- AlScYN3 (P3m1), -2% [0001] uniaxial strain: DFT (PBEsol) average volume per atom 11.1 Å³/atom
- WTa5 (P4/mmm): r2SCAN meta-GGA Bader partial charge averaged over Ta sites 0.16 e, Bader partial charge averaged over W sites -0.78 e
- W3MoTe2Se6 (P-6m2): r²SCAN+rVV10 and r²SCAN highest electromechanical coupling k² in the thickness-shear mode 0.1 %, largest effective transverse piezoelectric coefficient of a clamped film 0.11 C/m², highest figure of merit for piezoelectric energy harvesting 0.08 GPa
- monoclinic Ag2CO3, point defect H_i, host decomposition products as atomic reservoirs: r²SCAN with HSE06 band edges (remark: further charges may be stable) E_form (EF at midgap) 1.42 eV
- InCd2AgS4 (Cm), T = 300 K: r²SCAN+rVV10 median mean free path Λ of thermal energy carriers 6.6 nm, median phonon group velocity (heat-carrying modes) 1.4 km/s, median lifetime of the phonons responsible for heat conduction 5.2 ps
- AlGa3PdNi3 (R3): r2SCAN meta-GGA bulk elastic modulus 163 GPa
- (001)-oriented PtIr surface (I41/amd), 7.8 Å thin film: r2SCAN meta-GGA electron work function 5.68 eV
- Au2CaF8 (I422), T = 300 K: r2SCAN meta-GGA median mean free path Λ of thermal energy carriers 19 nm, median phonon group velocity (heat-carrying modes) 1.7 km/s, median lifetime of the phonons responsible for heat conduction 11 ps
- B6O (R-3m): diffusion Monte Carlo on cohesion (with LDA's fixed nodes, against r²SCAN) diffusion Monte Carlo correction to the cohesive energy -0.19 eV atom⁻¹
- Al8Cr4Dy (I4/mmm): r2SCAN meta-GGA Drude plasma frequency 2.17 eV, RMS Fermi velocity 3.29 ×10⁵ m/s, bulk resistivity × electron mean free path 35.9 ×10⁻¹⁶ Ω m², lowest plasma frequency ωp 1.60 eV, maximum plasma frequency 2.40 eV, electrical resistivity times electron mean free path (ρ·λ) for transport along the best axis 29.9 ×10⁻¹⁶ Ω m²
- Cu2YGe2 (I4/mmm): r2SCAN meta-GGA stiffness matrix element C11 193 GPa, stiffness matrix element C12 57.1 GPa, stiffness matrix element C13 77.5 GPa, stiffness matrix element C33 188 GPa, stiffness matrix element C44 69.4 GPa, stiffness matrix element C66 51.0 GPa
- Pd2Sr3As4 (C2/m): r2SCAN meta-GGA bulk elastic modulus 66 GPa